DFT results

Q: What does r²SCAN give for hafnium carbide (Hf4C3) [C2/c, No. 15]?
A: The net moment is 0.00 μB/formula unit.

Q: What does PBEsol+U+SOC give for manganese tin chloride (MnSnCl6) [P312, No. 149] (remark: not the ground state)?
A: The magnetic moment is 5.00 μB per formula unit.

Task: estimate the LDA result for Pt3Ge2 [Pnma].
Answer: magnetic moment 0.00 μB per formula unit

Q: What does r²SCAN give for Ti5Si3 [I4/mcm]?
A: The total spin moment is 0.00 μB/formula unit.

Task: estimate the r2SCAN+rVV10 result for La3NiGa10 [Pmmm].
Answer: total magnetic moment per formula unit 0.00 μB

Task: estimate the r²SCAN result for tungsten nickel boride (W2NiB3) [Cmcm, No. 63].
Answer: total magnetic moment per formula unit 0.00 μB

Q: What does r2SCAN+rVV10 give for barium bismuth iodide (Ba2BiI) [R-3m, No. 166]?
A: The magnetic moment per formula unit is 0.00 μB.

Q: What does r²SCAN give for Ti4V3Co5 intermetallic [Amm2, No. 38]?
A: The magnetic moment is 0.00 μB per formula unit.